Formula & Space group & Case & Method & Remark & Net magnetic moment [μB per atom] & experiment \\
\hline
FeNiF6 & R-3 & - & AM05 & - & 0.73 & - \\
Sr5CrN5 & C2/m & - & r²SCAN & - & 0.00 & - \\
CrPt5P & P4/mmm & spins 120° spiral & AM05 & - & 0.00 & - \\
PuPt2Si2 & P4/nmm & - & r²SCAN & - & 0.00 & - \\
Ba2MnZn2As2O2 & I4/mmm & -1% biaxial strain in the (001) plane & r²SCAN & - & 0.54 & - \\
Eu2O2(SO4) & C2/c & - & r²SCAN & - & 1.33 & - \\
cubic FeGe & - & - & revPBE+D3 & - & 0.52 & saturation moment per atom 0.5 μB (B20, bulk, field-saturated helimagnet) \\
Cu2FeAlO4 & P-3m1 & +3% biaxial strain in the (10-10) plane & r²SCAN & - & 0.62 & - \\
MgSe & P63/mmc & - & r²SCAN+rVV10 & - & 0.00 & - \\
Tl3GdI6 & C2 & - & r²SCAN+rVV10 & - & 0.70 & - \\
YMn2O6 & P-31m & - & r²SCAN+U & - & 0.56 & - \\
Ba2YPaO6 & Fm-3m & - & r²SCAN & - & 0.00 & - \\
Sr2CeO4 & Pbam & - & r²SCAN+rVV10 & - & 0.00 & - \\
FePd2Ni5 & C2/m & - & HSE & - & 0.99 & - \\
CuAu-type InGaAs2 & - & - & r²SCAN+rVV10 & - & 0.00 & - \\
BaHfRuO6 & P312 & - & r²SCAN & - & 0.22 & - \\
TcIr & P-6m2 & - & r²SCAN & - & 0.00 & - \\
pyrophanite (MnTiO3) & - & - & r²SCAN+rVV10 & in its own antiferromagnetic order & 0.00 & - \\
CoPd3 & I4/mmm & - & r²SCAN & - & 0.79 & CoPd3 (phase not stated): saturation moment per atom 0.85 μB (extrapolated to 0 K and infinite field, magnetic induction) \\
Ca2Pt2In & C2/c & - & r²SCAN & - & 0.00 & - \\
TbDy2Pd & Pnma & - & r²SCAN & 4f moments left out & 0.15 & - \\
NpS & Fm-3m & (001) surface, 8.1 Å film & GGA-PBEsol & - & 2.05 & - \\
MoCoP & Pnma & - & r²SCAN & the magnetic order is undecided & 0.05 & - \\
NiTaF6 & Fm-3m & - & vdW-DF-cx & - & 0.18 & - \\